{"compound": "Fe2Al3", "space_group": "P-3m1", "method": "DFT-PBEsol", "remark": "not the ground state", "elastic tensor component C13 [GPa]": 41.46, "elastic tensor component C33 [GPa]": 279.7, "elastic tensor component C44 [GPa]": 65.42, "maximum local spin moment [Bohr magnetons]": 1.684, "MAE (positive for easy axis) [meV/atom]": 0.094, "magnetocrystalline anisotropy energy per unit volume (positive values favor an easy axis) [MJ/m³]": 1.068}
{"compound": "AgAs₂Cs₅", "space_group": "R3̄m, #166", "method": "DFT (r2SCAN)", "elastic tensor component C13 [GPa]": 5.76, "elastic tensor component C33 [GPa]": 36.71, "elastic tensor component C44 [GPa]": 3.14, "ν_VRH": 0.340, "v_L (polycrystal) [km/s]": 2.257, "transverse elastic wave velocity in the polycrystal [km/s]": 1.110}
{"compound": "AgIn₅S₈", "space_group": "P4̄2m, #111", "method": "DFT-PBEsol", "elastic tensor component C13 [GPa]": 20.17, "elastic tensor component C33 [GPa]": 35.22, "elastic tensor component C44 [GPa]": 18.56, "ν_VRH": 0.278, "v_L (polycrystal) [km/s]": 3.328, "transverse elastic wave velocity in the polycrystal [km/s]": 1.846}
{"compound": "AgCuHf", "space_group": "I4mm, #107", "method": "DFT-PBEsol", "elastic tensor component C13 [GPa]": 121.3, "elastic tensor component C33 [GPa]": 204.5, "elastic tensor component C44 [GPa]": 63.38, "intraband plasma frequency ω_p (isotropic average) [eV]": 3.083, "ħω_p,ab [eV]": 3.393, "ω_p ∥ c [eV]": 2.344}